Computed values

[r2SCAN] Y₅Ge₂B₈ (P4/mbm, tetragonal): computed band gap = 0.00 eV
[r²SCAN+rVV10] BaYTe₂ (R3̄m, rhombohedral): states at Fermi level with spin-orbit coupling = 0.45 per eV per atom
[PBEsol] CaRh2AlSi (I4mm), at 5 GPa: lowest optical phonon at the zone centre (negative if imaginary) = 170.9 cm⁻¹
[r²SCAN+rVV10] trirutile Bi₂MgO₆ (100)/rock-salt CdO (100) interface: work of separation = 0.76 J/m², shortest distance across = 2.36 Å
[r²SCAN with HSE06's shift] amorphous Ta68Hf32 oxide (remark: a learned potential made the glass): computed Tauc gap = 4.78 eV, refractive index at 633 nm = 2.050
[r²SCAN shifted to the HSE06 gap] K3Na3HgF8 (R-3m): onset of direct absorption at 1 per μm = 6.28 eV, computed onset above band gap = 1.15 eV, onset of direct absorption at 10 per μm = 6.80 eV, direct absorption at 589 nm = 0.00 per μm, efficiency of an ideal solar cell 0.5 μm thick by direct absorption = 0.0 %
[r²SCAN+U shifted to the HSE06 gap] NaLiUBr₆ (P3̄1c, trigonal): onset of direct absorption at 1 per μm = 3.89 eV, computed onset above band gap = 0.76 eV, onset of direct absorption at 10 per μm = 4.54 eV, direct absorption at 589 nm = 0.00 per μm, efficiency of an ideal solar cell 0.5 μm thick by direct absorption = 0.8 %
[r²SCAN+rVV10] Cs₂HgPtCl₆ (I4/mmm, tetragonal): electron density of states mass = 1.0 m_e, effective density of conduction states at 300 K = 2.5e+19 per cm³, distance to the next conduction band = 2.03 eV, hole mass = 0.74 m_e, hole density of states mass = 4.3 m_e, effective density of valence states at 300 K = 2.2e+20 per cm³
[r²SCAN+rVV10] Ba₅YSe₆ (C2/m, monoclinic): electrons per atom (filled shells, Ba 5p) = 6.0, band centre from the Fermi level (filled shells, Ba 5p) = -14.47 eV, electrons per atom (filled shells, Y 4d) = 1.8, electrons per atom (filled shells, Se 4p) = 5.3, band centre from the Fermi level (filled shells, Se 4p) = -3.76 eV
[PBEsol] Ba₂Zr₆N₉(0001) slab (P3̄1m, trigonal): work function = 2.35 eV
[r²SCAN + SOC] B1 ScN, negative charge carriers (e⁻) (remark: The undoped crystal's own electrons and holes change the coefficient by 10 μV/K or more up to 10¹⁹ per cm³ at 600 K and up to 10¹⁹ at 900 K, and the second set's often at heavier doping and lower temperature too. Those values hang on the gap, and on giving electrons and holes the same relaxation time. r2SCAN usually makes a gap too narrow. HSE06 gives these bands a gap of 0.91 eV): highest power factor over relaxation time (300 K) = 10 ×10¹⁰ W/(m K² s), highest power factor over relaxation time (600 K) = 28 ×10¹⁰ W/(m K² s), highest power factor over relaxation time (900 K) = 49 ×10¹⁰ W/(m K² s)
[r²SCAN+D3(BJ)] Sn₃TiS₇Te (P3m1, trigonal): lowest optical phonon at the zone centre (negative if imaginary) = 17.56 cm⁻¹